Calculated properties

rhombohedral La7Mo7O30 (R-3); r2SCAN+U; phonon mean free path at 50% cumulative lattice thermal conductivity at 300 K (BTE, r2SCAN+U) 25.8 nm; 4-phonon to total scattering rate ratio τ_4ph⁻¹/τ_tot⁻¹ for heat-carrying modes (phonon BTE, r2SCAN+U, 300 K) 5.2 %
BaV3O8 (P21/m); r2SCAN+U; phonon mean free path at 50% cumulative lattice thermal conductivity at 300 K (BTE, r2SCAN+U) 1.2 nm; 4-phonon to total scattering rate ratio τ_4ph⁻¹/τ_tot⁻¹ for heat-carrying modes (phonon BTE, r2SCAN+U, 300 K) 25.9 %; relative increase in r²SCAN+U κ_ph at T = 300 K with isotope scattering switched off 0.06 %